Simulation summary

Ba1 O9 S3 in P2_1 by r²SCAN => ferroelectric switching barrier (upper bound) 134 meV per atom, upper limit on the depth of the polar energy well 128 meV per atom, energy difference ΔE (non-polar reference minus polar structure) 128 meV per atom